DFT results

Task: estimate the B3LYP result for Cs2Hg6S7 [P42nm].
Answer: volume of the conventional unit cell 912.3 Å³ and number of formula units Z 2

Q: What does DFT (r2SCAN) give for NiTiF6 [R-3, No. 148]?
A: The volume of the conventional unit cell (hexagonal axes) is 300.7 Å³ and the number of formula units Z is 3.

Task: estimate the DFT (r2SCAN) result for Sn2P3O10 [P21/m].
Answer: volume of the conventional unit cell 428.4 Å³, number of formula units Z 2 and volume per atom 14.28 Å³

Task: estimate the HISS result for LuTiNO2 [I2_12_12_1, No. 24].
Answer: volume of the conventional unit cell (Z = 4) 221.5 Å³

Q: What does DFT (r2SCAN) give for CaLa3O4Se3 [Amm2, No. 38]?
A: The volume of the conventional unit cell is 459.6 Å³, the number of atoms in the cell is 22 and the volume per atom is 20.89 Å³.

Q: What does hybrid DFT (HSE06) give for MnFe [Pmmn]?
A: The volume of the conventional unit cell is 39.32 Å³, the number of formula units Z is 2 and the volume per atom is 9.830 Å³.

Q: What does r2SCAN+rVV10 give for NbOCl2 [C2, No. 5]?
A: The volume of the conventional unit cell (16 atoms) is 322.1 Å³ and the volume per atom is 20.13 Å³.

Q: What does r2SCAN+U give for Mn7W(PO4)12 [P1]?
A: The volume of the conventional unit cell is 784.7 Å³, the number of formula units Z is 1 and the volume per atom is 11.54 Å³.

Task: estimate the BLYP result for MgIn2Se4 [P-42m].
Answer: volume of the conventional unit cell 220.9 Å³ and number of formula units Z 1

Task: estimate the CAM-B3LYP+SOC result for NaLuTe2 [R-3m, No. 166].
Answer: volume of the conventional unit cell (hexagonal axes) 374.2 Å³ and number of formula units Z 3

Q: What does optB88-vdW give for In3GaTe2S2 [P3m1]?
A: The volume of the conventional unit cell is 246.8 Å³, the number of formula units Z is 1 and the volume per atom is 30.85 Å³.

Q: What does DFT (r2SCAN) give for NbCoB [Pnma, No. 62]?
A: The volume of the conventional unit cell is 130.2 Å³ and the number of atoms in the cell is 12.

Q: What does DFT (r2SCAN) give for Pd3PtHg4 [I4/mmm, No. 139]?
A: The volume of the conventional unit cell (Z = 2) is 280.6 Å³ and the volume per atom is 17.54 Å³.

Q: What does DFT (r2SCAN) give for Sr4As2O [I4/mmm, No. 139]?
A: The volume of the conventional unit cell is 386.0 Å³ and the number of formula units Z is 2.

Q: What does DFT (r2SCAN) give for Ba2Zn2GeSi [P-6m2, No. 187]?
A: The volume of the conventional unit cell (6 atoms) is 163.5 Å³.

Task: estimate the DFT (r2SCAN) result for NiAg2Cu2Al5 [Cm].
Answer: volume of the conventional unit cell 298.4 Å³ and number of atoms in the cell 20